rhombohedral Ni3Se2 (R32)
functional: r2SCAN meta-GGA
spectral width of the indefinite-permittivity range: 0.00 eV
⟨ε<sub>2</sub>^inter⟩ (800–2500 nm): 45

Pu2Os3Si (R-3m)
functional: r2SCAN meta-GGA
spectral width of the indefinite-permittivity range: 0.00 eV
⟨ε<sub>2</sub>^inter⟩ (800–2500 nm): 58

La4Ag3Ga (P4/mmm)
functional: r2SCAN meta-GGA
spectral width of the indefinite-permittivity range: 0.00 eV
⟨ε<sub>2</sub>^inter⟩ (800–2500 nm): 36

orthorhombic PdPt<sub>2</sub>Y<sub>3</sub> (Cmmm)
functional: r2SCAN meta-GGA
spectral width of the indefinite-permittivity range: 0.00 eV
⟨ε<sub>2</sub>^inter⟩ (800–2500 nm): 8.9

NiZnGa (Pmmm)
functional: r2SCAN meta-GGA
spectral width of the indefinite-permittivity range: 0.00 eV
⟨ε<sub>2</sub>^inter⟩ (800–2500 nm): 15

tetragonal Al<sub>3</sub>GePt<sub>4</sub>Sr<sub>2</sub> (P-4m2)
functional: r2SCAN meta-GGA
spectral width of the indefinite-permittivity range: 0.00 eV
⟨ε<sub>2</sub>^inter⟩ (800–2500 nm): 36

rhombohedral BZr<sub>2</sub> (R3m)
functional: r2SCAN meta-GGA
spectral width of the indefinite-permittivity range: 0.00 eV
⟨ε<sub>2</sub>^inter⟩ (800–2500 nm): 44

rhombohedral BiCa<sub>3</sub>Pt<sub>8</sub> (R3m)
functional: r2SCAN meta-GGA
spectral width of the indefinite-permittivity range: 0.00 eV
⟨ε<sub>2</sub>^inter⟩ (800–2500 nm): 44

orthorhombic HfInRh (Cmcm)
functional: r2SCAN meta-GGA
spectral width of the indefinite-permittivity range: 0.00 eV
⟨ε<sub>2</sub>^inter⟩ (800–2500 nm): 42

orthorhombic AlAuY (Pnma)
functional: r2SCAN meta-GGA
spectral width of the indefinite-permittivity range: 0.00 eV
⟨ε<sub>2</sub>^inter⟩ (800–2500 nm): 31

SrCuZn2Ga (Imm2)
functional: r2SCAN meta-GGA
spectral width of the indefinite-permittivity range: 0.00 eV
⟨ε<sub>2</sub>^inter⟩ (800–2500 nm): 36

tetragonal Cu<sub>2</sub>La<sub>4</sub>O (I4/mmm)
functional: r2SCAN meta-GGA
spectral width of the indefinite-permittivity range: 0.00 eV
⟨ε<sub>2</sub>^inter⟩ (800–2500 nm): 28

La4CoIn (C2/m)
functional: r2SCAN meta-GGA
spectral width of the indefinite-permittivity range: 0.00 eV
⟨ε<sub>2</sub>^inter⟩ (800–2500 nm): 45

orthorhombic GeMg<sub>2</sub>Pt<sub>5</sub> (Pbam)
functional: r2SCAN meta-GGA
spectral width of the indefinite-permittivity range: 0.00 eV
⟨ε<sub>2</sub>^inter⟩ (800–2500 nm): 45

hexagonal Al<sub>3</sub>Pt<sub>2</sub>Y (P6/mmm)
functional: r2SCAN meta-GGA
spectral width of the indefinite-permittivity range: 0.00 eV
⟨ε<sub>2</sub>^inter⟩ (800–2500 nm): 42

tetragonal Ba<sub>2</sub>Ga<sub>4</sub>MgSn<sub>3</sub> (P-4m2)
functional: r2SCAN meta-GGA
spectral width of the indefinite-permittivity range: 0.09 eV
⟨ε<sub>2</sub>^inter⟩ (800–2500 nm): 33